Computed values

| formula | space group | theory | result |
|---|---|---|---|
| Hf₅FeZn₄ intermetallic | #123 | DFT-r2SCAN | average Bader volume per Hf atom 16.1 Å³; average Bader volume per Fe atom 18.1 Å³; average Bader volume per Zn atom 18.7 Å³ |
| Cu₃Au₂Si (copper gold silicide) | #8 | DFT-r2SCAN | average Bader volume per Cu atom 11.5 Å³; average Bader volume per Au atom 18.8 Å³; average Bader volume per Si atom 12.2 Å³ |
| TiVPt₂ intermetallic | #123 | DFT-r2SCAN | average Bader volume per Ti atom 9.4 Å³; average Bader volume per V atom 10.3 Å³; average Bader volume per Pt atom 19.9 Å³ |
| Sr₂Cu₂SbAs | #187 | DFT-r2SCAN | average Bader volume per Sr atom 19.4 Å³; average Bader volume per Cu atom 19.4 Å³; average Bader volume per Sb atom 36.0 Å³; average Bader volume per As atom 32.0 Å³ |
| KLuS2 | R-3m | DFT-r2SCAN | average Bader volume per K atom 20.7 Å³; average Bader volume per Lu atom 13.9 Å³; average Bader volume per S atom 32.1 Å³ |
| MgH₂Se₂O₈ | #14 | DFT-r2SCAN | average Bader volume per Mg atom 4.7 Å³; average Bader volume per H atom 1.6 Å³; average Bader volume per Se atom 8.2 Å³; average Bader volume per O atom 16.7 Å³ |
| K3Cu3As2 | R-3m | DFT-r2SCAN | average Bader volume per K atom 21.6 Å³; average Bader volume per Cu atom 20.2 Å³; average Bader volume per As atom 35.0 Å³ |
| TlIBr₂ | #166 | r2SCAN+rVV10 | average Bader volume per Tl atom 33.1 Å³; average Bader volume per I atom 51.0 Å³; average Bader volume per Br atom 39.7 Å³ |
| LaMnInS₃ (lanthanum manganese indium sulfide) | #62 | DFT-r2SCAN | average Bader volume per La atom 21.2 Å³; average Bader volume per Mn atom 12.9 Å³; average Bader volume per In atom 27.8 Å³; average Bader volume per S atom 28.6 Å³ |
| FeInAlF₆ (iron indium aluminum fluoride) | #5 | r2SCAN+U | average Bader volume per Fe atom 10.3 Å³; average Bader volume per In atom 31.2 Å³; average Bader volume per Al atom 3.0 Å³; average Bader volume per F atom 15.5 Å³ |
| NbMnB₂ (niobium manganese boride) | #62 | DFT-r2SCAN | average Bader volume per Nb atom 12.0 Å³; average Bader volume per Mn atom 9.8 Å³; average Bader volume per B atom 8.8 Å³ |
| C₂₄H₂₆Co | #2 | r2SCAN+rVV10 | average Bader volume per Co atom 11.0 Å³; average Bader volume per C atom 10.1 Å³; average Bader volume per H atom 7.3 Å³ |
| NaCdInCl₆ (sodium cadmium indium chloride) | #163 | r2SCAN+rVV10 | average Bader volume per Na atom 9.4 Å³; average Bader volume per Cd atom 15.7 Å³; average Bader volume per In atom 13.5 Å³; average Bader volume per Cl atom 31.0 Å³ |
| Li₂RuO₄ (lithium ruthenium oxide) | #91 | DFT-r2SCAN | average Bader volume per Li atom 3.1 Å³; average Bader volume per Ru atom 9.4 Å³; average Bader volume per O atom 14.3 Å³ |
| C₁₁H₁₈N₄O₅SZn | #2 | r2SCAN+rVV10 | average Bader volume per N atom 12.6 Å³; average Bader volume per H atom 5.5 Å³; average Bader volume per Zn atom 11.0 Å³; average Bader volume per C atom 9.8 Å³; average Bader volume per O atom 16.8 Å³; average Bader volume per S atom 3.5 Å³ |
| Ni₃IrCu₂ intermetallic | #70 | DFT-r2SCAN | average Bader volume per Ni atom 10.6 Å³; average Bader volume per Ir atom 16.5 Å³; average Bader volume per Cu atom 10.5 Å³ |
| C₂₆H₂₀O₄ | #2 | r2SCAN+rVV10 | average Bader volume per C atom 10.8 Å³; average Bader volume per H atom 6.5 Å³; average Bader volume per O atom 13.4 Å³ |
| Ni4Pt5 | I4/mmm | DFT-r2SCAN | average Bader volume per Ni atom 10.5 Å³; average Bader volume per Pt atom 16.0 Å³ |
| MgPd₆Au₅ intermetallic | #65 | DFT-r2SCAN | average Bader volume per Mg atom 5.6 Å³; average Bader volume per Pd atom 16.5 Å³; average Bader volume per Au atom 17.9 Å³ |
| Bi4MnSe7 | Cm | r2SCAN+rVV10 | average Bader volume per Bi atom 24.4 Å³; average Bader volume per Mn atom 13.1 Å³; average Bader volume per Se atom 31.4 Å³ |
| YAg2InS4 | Imma | DFT-r2SCAN | average Bader volume per Ag atom 18.9 Å³; average Bader volume per Y atom 14.2 Å³; average Bader volume per In atom 15.5 Å³; average Bader volume per S atom 24.8 Å³ |
| CaMnIrSi2 | I-4m2 | DFT-r2SCAN | average Bader volume per Ca atom 12.6 Å³; average Bader volume per Mn atom 12.5 Å³; average Bader volume per Ir atom 24.2 Å³; average Bader volume per Si atom 16.7 Å³ |
| CaAgCl₃ (calcium silver chloride) | #12 | r2SCAN+rVV10 | average Bader volume per Ag atom 21.4 Å³; average Bader volume per Ca atom 13.1 Å³; average Bader volume per Cl atom 31.3 Å³ |
| Ca₁₁Mg₉Zn₄ intermetallic | #65 | DFT-r2SCAN | average Bader volume per Ca atom 17.5 Å³; average Bader volume per Mg atom 36.7 Å³; average Bader volume per Zn atom 41.8 Å³ |
| Ti8Rh3Pd | P4/mmm | DFT-r2SCAN | average Bader volume per Rh atom 21.1 Å³; average Bader volume per Pd atom 21.3 Å³ |
| Sr₅TaN₅ (strontium tantalum nitride) | #57 | DFT-r2SCAN | average Bader volume per Sr atom 19.0 Å³; average Bader volume per Ta atom 13.1 Å³; average Bader volume per N atom 20.5 Å³ |
| Y₂RhZn₂ intermetallic | #15 | DFT-r2SCAN | average Bader volume per Y atom 16.9 Å³; average Bader volume per Rh atom 27.1 Å³; average Bader volume per Zn atom 20.8 Å³ |
| Y₆MgIn₅ intermetallic | #65 | DFT-r2SCAN | average Bader volume per Y atom 19.1 Å³; average Bader volume per Mg atom 17.6 Å³; average Bader volume per In atom 37.1 Å³ |
| Ca₂LaAg₃ intermetallic | #123 | DFT-r2SCAN | average Bader volume per Ca atom 15.3 Å³; average Bader volume per La atom 24.6 Å³; average Bader volume per Ag atom 33.5 Å³ |
| YTaSi (yttrium tantalum silicide) | #129 | DFT-r2SCAN | average Bader volume per Y atom 17.3 Å³; average Bader volume per Ta atom 17.8 Å³; average Bader volume per Si atom 27.1 Å³ |
| VRhPdAu | P4mm | DFT-r2SCAN | average Bader volume per V atom 9.6 Å³; average Bader volume per Rh atom 16.1 Å³; average Bader volume per Pd atom 16.6 Å³; average Bader volume per Au atom 17.7 Å³ |
| Cs2Ce2PaSe6 | C2/m | r2SCAN+rVV10 | average Bader volume per Cs atom 39.5 Å³; average Bader volume per Ce atom 21.6 Å³; average Bader volume per Pa atom 21.6 Å³; average Bader volume per Se atom 40.1 Å³ |